Calculated properties

[r2SCAN meta-GGA] Nb4ZnC2P (P-6m2): formation energy = -0.67 eV per atom
[revPBE] zinc-blende GaAs (F-43m): formation energy = -0.33 eV per atom; vs observed: formation enthalpy = -0.369 eV/atom (298 K)
[r2SCAN meta-GGA] La2CeCuS5 (Cmc21): magnetic moment = 0.10 μB per atom
[r2SCAN meta-GGA] VPd5 (Cmmm): largest spin moment within a sphere = 1.59 μB
[r2SCAN with HSE06 band edges] bodieite (Bi2(SO4)(TeO3)2), F_{O}, 8f (0.2, 0.27, 0.62), growth conditions giving the lowest defect formation energy (remark: further charges may be stable): formation energy with Fermi level in mid gap = 0.55 eV
[r2SCAN meta-GGA] Y7Co2Se2 (Imm2): largest spin moment within a sphere = 1.34 μB, mean spin splitting in the top 1 eV of filled states = 0.034 eV, mean spin splitting in the bottom 1 eV of empty states = 0.031 eV, largest spin polarisation of a current = 15 %, best other order less best altermagnet = 1.4 meV per magnetic atom
[r2SCAN meta-GGA] HfPdAgZn (F-43m): states at the Fermi level = 0.56 per eV per atom
[r2SCAN meta-GGA] CuTi4N3 (P63/mmc): unscreened plasma energy of free electrons = 3.41 eV, least unscreened plasma energy over polarisations = 2.96 eV, lowest plasmon = 13.09 eV, plasmonic quality −ε1/ε2 at 633 nm = 0.31, sunlight absorbed by an opaque piece = 37 %, daylight through a 10 nm film = 30 %
[r2SCAN meta-GGA] tetragonal strontium hafnium oxide, +3% biaxial (001) strain at constant perpendicular cell length: mean distance to the nearest neighbour = 2.218 Å, shortest distance from Hf to its first shell of neighbours = 2.074 Å, longest distance from Hf to its first shell of neighbours = 2.124 Å
[r2SCAN with HSE06 band edges] MgB2C2 (Cmce), Va_{C}, 8f (0, 0.08, 0.77) (remark: further charges may be stable): unpaired electrons (charge +2) = 0.00, unpaired electrons (charge +1) = 1, unpaired electrons (charge 0) = 0.00
[r2SCAN+U] MnTi2O4 (I41/a), (001) surface, ending in half a plane of Mn over 2 O, from the bulk band edges: surface ionization energy = 4.11 eV
[r2SCAN meta-GGA] Sc4P3Te (P63/mmc), Va_{Sc}[0] (3-fold site), 48-atom simulation cell: density of states within about 0.4 eV of the Fermi level = 0.217 states/eV per atom
[r2SCAN+U] KUCl4 (C2/c): electrons per atom (filled shells, K 3p) = 6.0, band centre from the valence band top (filled shells, K 3p) = -13.56 eV, electrons per atom (filled shells, U 6d) = 1.9, electrons per atom (filled shells, U 5f) = 3.0, band centre from the valence band top (filled shells, U 5f) = -0.61 eV, electrons per atom (filled shells, Cl 3p) = 5.4
[HSE12] SnGe2 (P-3m1): volume = 26.6 Å³ per atom
[r2SCAN meta-GGA] Ba3Pd2Sn3 (Cmcm): mean Bader basin volume (Ba) = 30.1 Å³, mean Bader basin volume (Pd) = 27.1 Å³, mean Bader basin volume (Sn) = 35.2 Å³
[r2SCAN meta-GGA] Ba2Sn3Ge2 (C2/m): elastic constant (C11) = 53.9 GPa, elastic constant (C12) = 27.1 GPa, elastic constant (C13) = 15.3 GPa, elastic constant (C22) = 72.7 GPa, elastic constant (C23) = 25.2 GPa, elastic constant (C33) = 72.5 GPa
[r2SCAN meta-GGA] La2Ir3ZnSn4 (P-4m2): nearest neighbours (Ir–Sn) = 2.59 Å, nearest neighbours (Zn–Sn) = 2.69 Å, nearest neighbours (La–Sn) = 3.46 Å
[r2SCAN0, of the electrons alone, at long wavelengths] K2HoF5 (Pnma): birefringence = 0.011, refractive index = 1.421
[HSE06 hybrid DFT] BaFeO4 (barium ferrate(VI)) (Pnma): computed least direct gap = 3.29 eV
[r2SCAN meta-GGA] BaHfGe2O7 (C2), for T = 300 K: frequency below which heat is carried in 100 nm grains (50%) = 75 cm-1, frequency below which heat is carried in 100 nm grains (90%) = 235 cm-1
[r2SCAN with HSE06 band edges] BaZnPF (P4/nmm), P_{F} (remark: further charges may be stable): unpaired electrons (charge 0) = 2, unpaired electrons (charge -1) = 1
[r2SCAN meta-GGA] MoOs3 (P63/mmc): density = 19.26 g/cm³, energy above competing phases = -7 meV/atom, cohesive energy = 7.55 eV/atom, states at Fermi level = 0.77 per eV per atom
[r2SCAN meta-GGA] Na4TeO5 (P-1): highest polar longitudinal frequency = 706 cm-1
[r2SCAN with spin–orbit coupling] SrAl2O4 (strontium monoaluminate) (Ama2), free holes: Seebeck coefficient at 900 K (doping 1e+18 per cm³) = 826 μV/K, Seebeck coefficient at 900 K (doping 1e+19 per cm³) = 628 μV/K, Seebeck coefficient at 900 K (doping 1e+20 per cm³) = 430 μV/K, Seebeck coefficient at 900 K (doping 1e+21 per cm³) = 233 μV/K